DFT results

1. trigonal ordered Rb<sub>1.5</sub>Li<sub>0.5</sub>MnBr<sub>4</sub> in P-3m1, trigonal: HSE06 highest Mn on-site moment magnitude within atom-centered spheres 4.37 μ_B
2. monoclinic scandium orthoaluminate (ScAlO<sub>3</sub>) in C2/m, monoclinic: DD-r²SCANH DD-r2SCANH minimum direct gap minus fundamental gap 0.26 eV
3. triclinic dimagnesium diborate: HSE06 magnetization M 0.0 μ_B/atom
4. orthorhombic Y<sub>3</sub>Te<sub>4</sub> in Pbam, orthorhombic: r²SCAN+rVV10 yttrium 4d density of states at the Fermi energy per eV per yttrium atom 0.52, tellurium 5s density of states at the Fermi energy per eV per tellurium atom 0.002, tellurium 5p density of states at the Fermi energy per eV per tellurium atom 0.041